1. α-Cl₃NY₂: r2SCAN meta-GGA lattice vibrational entropy at 50 K 18.0 J/(mol K), lattice vibrational entropy at 100 K 59.4 J/(mol K), lattice vibrational entropy at 200 K 130.2 J/(mol K), lattice vibrational entropy at 298 K 181.2 J/(mol K), lattice vibrational entropy at 600 K 279.0 J/(mol K), lattice vibrational entropy at 1000 K 354.0 J/(mol K)
2. BaS₃Se in Pnma: r²SCAN+rVV10 lattice vibrational entropy at 50 K 25.0 J/(mol K), lattice vibrational entropy at 100 K 67.5 J/(mol K), lattice vibrational entropy at 200 K 132.5 J/(mol K), lattice vibrational entropy at 298 K 177.0 J/(mol K), lattice vibrational entropy at 600 K 260.5 J/(mol K), lattice vibrational entropy at 1000 K 323.5 J/(mol K)